Simulation summary

| Compound | Symmetry | Theory | Result |
|---|---|---|---|
| AcAsIrO | #129 | DFT (r2SCAN) | reflectivity (450 nm) 32 %; reflectivity (550 nm) 35 %; reflectivity (633 nm) 28 %; reflectivity (650 nm) 27 % |
| nickel tantalate | #150 | r2SCAN+U | mean Bader atomic volume of nickel 8.5 Å³; mean Bader atomic volume of tantalum 9.1 Å³; mean Bader atomic volume of oxygen 12.0 Å³ |